Computed values

CsH₅O₁₂P₃Re (P1̄)
functional: r2SCAN meta-GGA
magnitude of the Re spin magnetic moment with spin-orbit coupling: 0.65 μB

Hf₃ScZn₈ (P3m1)
functional: r2SCAN meta-GGA
magnitude of the Sc spin magnetic moment with spin-orbit coupling: 0.49 μB
magnitude of the Hf spin magnetic moment with spin-orbit coupling: 0.57 μB
net spin magnetic moment including spin–orbit interaction: 3.73 μB per formula unit

6H-perovskite Ba₃Ir₂LaO₉
functional: r2SCAN meta-GGA
magnitude of the Ir spin magnetic moment with spin-orbit coupling: 0.16 μB
net spin magnetic moment including spin–orbit interaction: 0.86 μB per formula unit

Gd5Po2O10Cl3 (C2/m)
functional: r2SCAN meta-GGA
magnitude of the Gd spin magnetic moment with spin-orbit coupling: 6.81 μB

MgHfCoPt (F-43m)
functional: r2SCAN meta-GGA
magnitude of the Co spin magnetic moment with spin-orbit coupling: 1.56 μB

FeO₆SrTe₂ (C2/c)
functional: r2SCAN+U
magnitude of the Fe spin magnetic moment with spin-orbit coupling: 3.38 μB

Ni14PtZn (Amm2)
functional: r2SCAN meta-GGA
magnitude of the Pt spin magnetic moment with spin-orbit coupling: 0.23 μB
net spin magnetic moment including spin–orbit interaction: 10.01 μB per formula unit

C₁₂Cr₈La₂₀Te₇ (Fm3̄m)
functional: r2SCAN meta-GGA
magnitude of the Cr spin magnetic moment with spin-orbit coupling: 0.99 μB

Cl₈NaRb₂U (P2/m)
functional: r2SCAN+U
magnitude of the U spin magnetic moment with spin-orbit coupling: 1.02 μB
net spin magnetic moment including spin–orbit interaction: 0.93 μB per formula unit

AmAtO (P4/nmm)
functional: r2SCAN+rVV10
magnitude of the Am spin magnetic moment with spin-orbit coupling: 5.28 μB
net spin magnetic moment including spin–orbit interaction: 5.87 μB per formula unit

Mg₂Rb₃S₆U (C2/m)
functional: r2SCAN+rVV10
magnitude of the U spin magnetic moment with spin-orbit coupling: 1.10 μB
net spin magnetic moment including spin–orbit interaction: 0.93 μB per formula unit

KAmNb6Cl18 (R3)
functional: r2SCAN+rVV10
magnitude of the Am spin magnetic moment with spin-orbit coupling: 5.78 μB
net spin magnetic moment including spin–orbit interaction: 6.35 μB per formula unit

FeO₆WZn₂ (P2₁/c)
functional: r2SCAN+U
magnitude of the Fe spin magnetic moment with spin-orbit coupling: 3.39 μB

IrO₆PtSr₂ (C2/m)
functional: r2SCAN meta-GGA
magnitude of the Ir spin magnetic moment with spin-orbit coupling: 0.88 μB

CrNO₅Ta₂ (C2/m)
functional: r2SCAN+U
magnitude of the Cr spin magnetic moment with spin-orbit coupling: 2.44 μB

Ba₄CuO₁₂Re₂ (C2/m)
functional: r2SCAN+U
magnitude of the Cu spin magnetic moment with spin-orbit coupling: 0.73 μB
net spin magnetic moment including spin–orbit interaction: 1.00 μB per formula unit

AuCoTi₃ (Cmcm)
functional: r2SCAN meta-GGA
magnitude of the Co spin magnetic moment with spin-orbit coupling: 1.40 μB
net spin magnetic moment including spin–orbit interaction: 1.29 μB per formula unit

BaFeN₄Pu₂ (Cmcm)
functional: r2SCAN meta-GGA
magnitude of the Fe spin magnetic moment with spin-orbit coupling: 3.05 μB
magnitude of the Pu spin magnetic moment with spin-orbit coupling: 3.47 μB
magnitude of the N spin magnetic moment with spin-orbit coupling: 0.23 μB
net spin magnetic moment including spin–orbit interaction: 3.71 μB per formula unit

AuRhZr₂ (P4/mmm)
functional: r2SCAN meta-GGA
magnitude of the Zr spin magnetic moment with spin-orbit coupling: 0.18 μB

Cr₅W₄ (I4/mmm)
functional: r2SCAN meta-GGA
magnitude of the W spin magnetic moment with spin-orbit coupling: 0.45 μB

Fe₂Sc₅Te₂ (Cmcm)
functional: r2SCAN meta-GGA
magnitude of the Fe spin magnetic moment with spin-orbit coupling: 2.08 μB

LiNpSe₄Zr (Imma)
functional: r2SCAN+rVV10
magnitude of the Np spin magnetic moment with spin-orbit coupling: 3.47 μB
net spin magnetic moment including spin–orbit interaction: 3.86 μB per formula unit

Cl₆KTaTl (P3̄1c)
functional: r2SCAN+rVV10
magnitude of the Ta spin magnetic moment with spin-orbit coupling: 0.54 μB
net spin magnetic moment including spin–orbit interaction: 0.97 μB per formula unit

Pt₈Rh₂V (C2/m)
functional: r2SCAN meta-GGA
magnitude of the V spin magnetic moment with spin-orbit coupling: 1.00 μB
magnitude of the Rh spin magnetic moment with spin-orbit coupling: 0.52 μB
magnitude of the Pt spin magnetic moment with spin-orbit coupling: 0.15 μB
net spin magnetic moment including spin–orbit interaction: 1.04 μB per formula unit

PuSc₂Se₆Tl₃ (C2/m)
functional: r2SCAN+rVV10
magnitude of the Pu spin magnetic moment with spin-orbit coupling: 4.60 μB

Na₂O₆PuSr₃ (C2/m)
functional: r2SCAN meta-GGA
magnitude of the Pu spin magnetic moment with spin-orbit coupling: 3.42 μB

KCeTeBr2 (Cmcm)
functional: r2SCAN+rVV10
magnitude of the Ce spin magnetic moment with spin-orbit coupling: 1.01 μB

MgRh₂Sb (Fm3̄m)
functional: r2SCAN meta-GGA
magnitude of the Rh spin magnetic moment with spin-orbit coupling: 0.41 μB
net spin magnetic moment including spin–orbit interaction: 0.87 μB per formula unit

AuFe₂Sc₅ (I4/mcm)
functional: r2SCAN meta-GGA
magnitude of the Sc spin magnetic moment with spin-orbit coupling: 0.31 μB
magnitude of the Fe spin magnetic moment with spin-orbit coupling: 2.22 μB
net spin magnetic moment including spin–orbit interaction: 1.55 μB per formula unit

CoIrO₈Rh₂ (P2/m)
functional: r2SCAN+U
magnitude of the Rh spin magnetic moment with spin-orbit coupling: 0.20 μB
magnitude of the Ir spin magnetic moment with spin-orbit coupling: 0.09 μB
net spin magnetic moment including spin–orbit interaction: 0.72 μB per formula unit

FeO₈P₂Tl (C2/m)
functional: r2SCAN+U
magnitude of the Fe spin magnetic moment with spin-orbit coupling: 4.00 μB

Ni₂PuSi₂ (I4/mmm)
functional: r2SCAN meta-GGA
magnitude of the Pu spin magnetic moment with spin-orbit coupling: 4.55 μB